With HSE06, we obtain for Cu2SiSe3 [Cc, No. 9] a theoretical direct band gap of 1.40 eV and a theoretical band gap in the presence of spin-orbit coupling of 1.38 eV. In the lab, Li2Te (Fm-3m) shows a = 6.52 Å (anti-fluorite, 298 K). With LDA, we obtain for antifluorite Li2Te a cell length a of 6.344 Å. In experiments on Si (Fd-3m), the smallest direct gap is 3.4 eV (300 K). Calculations on Si (using the r²SCAN-relaxed structure) with PBE0 yield a theoretical direct band gap of 3.96 eV. With r2SCAN+rVV10, we obtain for Si2N2O(100) (Cmc21)/TaVO5(100) (Pnma) a shortest interatomic distance across the interface of 1.61 Å. Calculations on La4Co3Ga16 [P4/mmm, No. 123] with r2SCAN yield a ΔH_f of -0.47 eV/atom. With r2SCAN+rVV10, we obtain for SrY4Te6 [Cmcm, No. 63] a bulk resistivity times mean free path along the axis where the product is largest of 424 ×10⁻¹⁶ Ω m². Calculations on K2ZrGe2O6 [C2/m, No. 12] with r2SCAN yield a m_e* (12° from [101]) of 0.41 m_e, a conduction-band effective mass along b of 0.80 m_e and a m_e* (12° from [10−1]) of 1.1 m_e. With N12, we obtain for SrIrPdO6 [P312] an average volume per atom of 13.8 Å3/atom. Calculations on LaAg2PuO2Te2 [P4mm, No. 99] with r2SCAN yield an EFG tensor eigenvalue V_zz for Ag of -1.77 ×10²¹ V/m², an Ag quadrupolar asymmetry parameter η_Q of 0.29, an EFG tensor eigenvalue V_zz for La of 11.5 ×10²¹ V/m², a La quadrupolar asymmetry parameter η_Q of 0.06, a magnitude of C_Q(La) of 57.3 MHz and a highest La NQR frequency of 12.3 MHz. With r2SCAN + spin-orbit coupling, we obtain for BaSr2Ca2F10 [I4/mmm, No. 139] a VB spin splitting of 0.00 meV, a valence-band spin-splitting strength α_v of 0.00 eV Å, a spin splitting of the conduction band of 0.00 meV and a spin-splitting strength α in the conduction band of 0.00 eV Å. Calculations on RbCaBi [P4/nmm, No. 129] with r2SCAN+rVV10 yield a theoretical direct band gap of 1.56 eV and a theoretical band gap in the presence of spin-orbit coupling of 1.11 eV. Calculations on thoreaulite (SnTa2O6) with r2SCAN yield an electronic band gap at the r2SCAN level without SOC of 2.45 eV. With r2SCAN+U+rVV10, we obtain for HgVCl2 [P-3m1] a ΔH_f of -1.16 eV/atom. Calculations on Sr3B2S6 [C2/m] with r2SCAN yield a hole effective mass along [100] of 0.41 m_e and a m*_h,b of 0.49 m_e. Calculations on HfO2 [Pbcn, No. 60] ([001] axis strained uniaxially by -0.75%) with GLLB-SC yield a m_e* of 1.08 m_e. With r2SCAN+rVV10, we obtain for PdCu3(110) (Pm-3m)/ScAlN2(100) (Pmc21) [wurtzite (11-20)], lattice match 4 a shortest interatomic distance across the interface of 1.86 Å and an interface dipole potential of 2.28 eV. With LDA, we obtain for CTe2 [P42/mnm, No. 136] an average volume per atom of 32.4 Å3/atom. Calculations on Na3NbBr7 [Cm] with r2SCAN+rVV10 shifted to the HSE06 gap yield a refractive index at 589 nm for light polarized at 32° to a of 1.83, a n_b(589 nm) of 1.89 and a n (λ = 589 nm, E at 37° to c) of 1.91. Calculations on a Pd_Ir center in Ir2CuZn5 [I4/mmm, No. 139] (site fraction 1/8) with r2SCAN yield a cell length a of 5.354 Å, a c-axis length of 7.445 Å, a ⟨d⟩ from the doped site to its 12 NNs of 2.682 Å and a change in average atomic volume of 0.344 %. With r2SCAN, we obtain for RuSn2 [I4/mcm] an average DOS within approximately ±0.4 eV of the Fermi level of 0.596 states/eV per atom. Calculations on TiCoSb(110) (F-43m)/GeTe(110) (Fm-3m) with r2SCAN+rVV10 yield an ideal work of separation of 2.03 J/m2, a shortest interatomic distance across the interface of 2.46 Å and an interface dipole potential of -0.52 eV. Calculations on the (C_O + Sr_Zr) complex in m-ZrO2 with PBE0 (remark: the host may rearrange around C_O(+4)) yield a binding energy for C_O (q = +4) + Sr_Zr (q = -2) ⇌ (C_O-Sr_Zr) (q = +2) (positive if bound) of 2.30 eV. Calculations on ScTi2Ta [P4/mmm] with r2SCAN yield a Fermi-level DOS including spin-orbit effects of 1.09 per eV per atom and a cohesive energy with SOC of 5.11 eV/atom. Calculations on YNbO4 [I41/amd, No. 141] (absolute temperature 300 K) with r2SCAN yield a lattice contribution to the thermal conductivity along a within one grain of size 100 nm of 2.7 W/(m·K), an intragranular κ_lat along the b axis (grain size 100 nm) of 2.7 W/(m·K) and a grain-interior phonon thermal conductivity parallel to c at 100 nm grain size of 3.2 W/(m·K). Calculations on Ge on N's site in Zn(N3)2 [P21/c] with the study of a defect (r2SCAN+rVV10, along one configuration coordinate) yield a FWHM of the defect emission band at 300 K of 0.60 eV and a HR factor of the defect of 15.6. With r2SCAN, we obtain for pyrochlore Nd2Sn2O7 an elastic stiffness constant C11 of 303 GPa, an elastic stiffness constant C12 of 120 GPa and an elastic stiffness constant C44 of 96.6 GPa. Calculations on Sr3SnS4 [Pm-3m, No. 221] with PBEsol yield a bulk elastic modulus of 55 GPa. Calculations on L12 NbRu3 with MACE-MPA-0 (machine-learned potential) (remark: without LO-TO splitting) yield an ω_max(Γ) of 158 1/cm. Calculations on YZnInSe3 [Cmcm, No. 63] with r2SCAN+rVV10 yield a bulk elastic modulus of 32 GPa. With r2SCAN, we obtain for PrMn2Si2 [I4/mmm, No. 139] an abs. cross section per particle volume (small sphere in water, 400–700 nm) of 12 μm²/μm³ and an abs. cross section per particle volume (small sphere in water, 700–1350 nm) of 4.6 μm²/μm³. With r2SCAN, we obtain for C15 HfMo2 (remark: metallic, and in good metals electrons carry most of the heat) a Wiedemann–Franz electronic thermal conductivity at 300 K of 60 W/(m·K), a B/G ratio of 2.89, a longitudinal wave speed c_L of 5.12 km s⁻¹, a S-wave velocity V_S of 2.49 km s⁻¹, an average elastic wave velocity v_m of 2.80 km s⁻¹, a θ_D of 319 K and a minimum lattice thermal conductivity of 0.82 W/(m·K). With r2SCAN+U, we obtain for ZnNiMn2O6 [R3, No. 146] a bulk elastic modulus of 200 GPa.